We ran r²SCAN on Tb3Au3Sb4 (I-43d) and found that its square root of the per-axis mean-square displacement (MSD) of Tb at 0 K is 0.037 Å, its square root of the per-axis mean-square displacement (MSD) of Au at 0 K is 0.035 Å and its square root of the per-axis mean-square displacement (MSD) of Sb at 0 K is 0.036 Å.